[PBEsol] YRuSn₂ [Cmcm], wavelength: 633, thickness: 10: least plasma energy over polarisations = 2.41 eV, reflectance at 633 nm = 47 %, plasmonic quality −ε1/ε2 at 633 nm = 0.00, lightness L* = 76, redness a* = -4, yellowness b* = 2
[r2SCAN] AlB2-type tantalum diboride, [11̄00], [0001] shear strain component = +1.8%: density of states within about 0.2 eV of the Fermi level = 0.317 states/eV per atom, mean Fermi velocity = 9.074 10⁵ m/s, Drude plasma energy (mean over directions) = 9.279 eV, resistivity times mean free path, ρλ (mean over directions) = 5.781 10⁻¹⁶ Ω m², energy relative to the unstrained cell = 2.124 meV/atom, shear stress = 4.076 GPa